Calculated properties

Q: What does DFT (r2SCAN) give for intermetallic BaPdBi2 in P4/nmm?
A: The formation energy is -0.7 eV/atom.

Q: What does DFT (r2SCAN) give for samarium rhodium oxide (SmRhO3) in Pnma?
A: The density is 8.44 g/cm³ and the energy above competing phases is -64 meV/atom.

Q: What does DFT (r2SCAN) give for KO3Br in R3m ((0001) in-plane biaxial strain of +3.6%, no out-of-plane cell relaxation)?
A: The energy relative to the unstrained cell is 6.686 meV/atom and the mean in-plane stress, positive in tension is 1.898 GPa.

Task: estimate the DFT (r2SCAN) result for intermetallic TaNi2Pt in I4/mmm.
Answer: formation energy -0.5 eV/atom

Task: estimate the PET-OMAD-S (machine-learned potential) result for B3PAsSb in Imm2.
Answer: lowest optical phonon at the zone centre (negative if imaginary) 130.2 cm⁻¹, mean lattice thermal conductivity at 300 K 153.6 W/(m K) and mean lattice thermal conductivity at 300 K with a single isotope of each element 174.6 W/(m K)

Q: What does DFT (PBE) give for calcium iron silicide (CaFeSi) in P4/nmm?
A: The density is 3.66 g/cm³, the energy above competing phases is 9 meV/atom, the cohesive energy is 4.21 eV/atom and the states at Fermi level is 0.50 per eV per atom.

Q: What does DFT (PBE) give for LaN3 in Fmmm?
A: The computed band gap is 0.0 eV.

Task: estimate the DFT (r2SCAN) result for intermetallic LiPd2Sn in Fm-3m.
Answer: formation energy -0.6 eV/atom